Computed values

formula & space group & case & method & remark & result \\
\hline
Mg2PtAg & Pmmm & - & DFT-r2SCAN & - & Mg–Pt nearest-neighbor distance 2.72 Å; Mg–Ag nearest-neighbor distance 2.88 Å \\
film of cubic MgSe2 (100) on emplectite BiCuS2 (001) & - & - & r²SCAN+rVV10 with HSE06 band edges & - & valence band step from BiCuS2 to MgSe2 -0.185 eV; conduction band step from BiCuS2 to MgSe2 1.28 eV \\
Co2GeSb3 & Pm, #6 & - & DFT-r2SCAN & - & average volume per atom 19 Å³/atom \\
SnNbSb & Fmmm, #69 & - & DFT-r2SCAN & - & Nb 4d PDOS at EF (states/eV/Nb atom) 0.58; Sn 5s PDOS at EF (states/eV/Sn atom) 0.014; Sn 5p PDOS at EF (states/eV/Sn atom) 0.17; Sb 5s PDOS at EF (states/eV/Sb atom) 0.007; Sb 5p PDOS at EF (states/eV/Sb atom) 0.12 \\
CuTiTeO5 & P-1 & - & r²SCAN+rVV10 & - & formation energy -1.8 eV/atom \\
GaAl3Sb4 & P-43m & temperature: 300 & Boltzmann equation in PET-MAD, on a structure that the potential relaxed and DFT didn't & - & mean lattice thermal conductivity κL at 300 K (BTE, machine learning potential) 32.24 W/m-K; phonon thermal conductivity in the direction of highest conductivity at 300 K from Boltzmann transport calculations with an ML potential 32.24 W/m-K; Boltzmann-transport lattice thermal conductivity κl along the poorest-conducting direction at 300 K from a machine-learned force field 32.24 W/m-K; ratio of maximum to minimum directional lattice thermal conductivity at 300 K from the Boltzmann transport equation with a machine learning interatomic potential 1.00; direction-averaged LTC in the isotopically pure limit at 300 K (MLP-based phonon BTE) 32.74 W/m-K; mean frequency-normalised phonon linewidth at 300 K from MLIP-based Boltzmann transport 0.40 % \\
bilayer BiSe2 & - & - & r²SCAN+rVV10 & - & normal stiffness per unit area 50.7 GPa/nm; interlayer sliding stiffness 13.0 GPa/nm; interlayer gap between outermost atomic planes 1.801 Å \\
C10H12N2O4Zn & P2/c, #13 & - & r²SCAN+rVV10 & - & magnitude of the Zn quadrupole coupling constant 12.4 MHz; frequency of the uppermost Zn NQR line 3.51 MHz \\
In2MgBa2As4 & C2/m, #12 & - & r²SCAN+rVV10 & - & conduction-band effective mass 0.32 m0 \\
TiMoSi2C4 & P3m1 & - & DFT-HSE06 & - & formation energy 0.1 eV/atom \\
Ba3ZnMo2O9 & C2 & - & r²SCAN+U & - & stiffness matrix element C44 58.7 GPa; stiffness matrix element C55 53.8 GPa; stiffness matrix element C66 71.5 GPa; stiffness matrix element C15 18.5 GPa; stiffness matrix element C25 -20.0 GPa; stiffness matrix element C35 -0.5 GPa \\
Al5ScN6 & P-4m2, #115 & - & DFT-HSE06 & - & calculated band gap Eg 3.9 eV \\
barium hexafluorostannate (BaSnF6) & R-3m, #166 & +2% uniaxial strain along [11-20], other dimensions held & DFT-PBEsol & without LO-TO splitting & highest-frequency Γ mode without LO–TO splitting 558 1/cm \\
AlIrO4 & Cmmm & - & DFT-r2SCAN & - & elastic shear modulus 130 GPa; modulus of elasticity in tension 333 GPa; Poisson coefficient 0.28; theoretical density 7.96 g/cm³; inverse volume compressibility 246 GPa; universal anisotropy index A^U 1.6 \\
Mg2SbH & P2_1/m, #11 & - & DFT-r2SCAN & - & occupation n_5s per Sb atom 1.8; DOS-weighted average of E − E_VBM over occupied Sb 5s states -8.78 eV; occupation n_5p per Sb atom 5.0; DOS-weighted average of E − E_VBM over occupied Sb 5p states -1.70 eV; occupation n_1s per H atom 1.7; DOS-weighted average of E − E_VBM over occupied H 1s states -4.00 eV \\
In6Li2Na & Immm, #71 & - & DFT-r2SCAN & - & principal component of the electric field gradient at the sodium site -0.30 ×10²¹ V/m²; ηQ(Na) 0.21; magnitude of the Na quadrupole coupling constant 0.745 MHz; frequency of the uppermost Na NQR line 0.375 MHz; principal component of the electric field gradient at the lithium site -0.04 ×10²¹ V/m² \\
Al4Cu2Hf3 & C2/m, #12 & - & DFT-r2SCAN & - & average volume per atom 17 Å³/atom \\
In3Mg2La3 & Immm, #71 & - & DFT-r2SCAN & - & La 5d PDOS at EF (states/eV/La atom) 0.81; La 4f PDOS at EF (states/eV/La atom) 0.099; In 5s PDOS at EF (states/eV/In atom) 0.038; In 5p PDOS at EF (states/eV/In atom) 0.30 \\
Rb4I3Br & Cmmm & - & r²SCAN+rVV10 & - & principal component of the electric field gradient at the bromine site 0.73 ×10²¹ V/m²; ηQ(Br) 0.88; magnitude of the Br quadrupole coupling constant 5.47 MHz; frequency of the uppermost Br NQR line 3.07 MHz \\
InSnBr3 & R3c & - & HSE06 with spin-orbit coupling where it matters, over all directions & - & conduction-band effective mass 0.89 m0 \\
Bi3AsS6 & P2_1/m, #11 & - & r²SCAN+rVV10 & - & ionisation energy I of the free-standing layer 5.55 eV; single-layer electron affinity 4.33 eV; monolayer thickness between outermost atomic centers 10.16 Å; layer-to-layer distance in the crystal 11.26 Å; closest atomic contact between neighboring layers 3.27 Å \\
Pb3MnLa5 & Pbcm, #57 & - & DFT-r2SCAN & - & mean atoms-in-molecules (AIM) basin volume for La 27.2 Å3; mean atoms-in-molecules (AIM) basin volume for Mn 27.5 Å3; mean atoms-in-molecules (AIM) basin volume for Pb 42.6 Å3 \\
In2NP & P4/nmm, #129 & at 2 GPa & DFT-HSE06 & - & calculated band gap Eg 0.0 eV \\
GaInSc2O6 & P-3m1, #164 & -3% uniaxial strain along [0001], other dimensions held & DFT-r2SCAN & - & lowest q = 0 optical phonon frequency ν_opt (minus sign if imaginary) 83.51 1/cm \\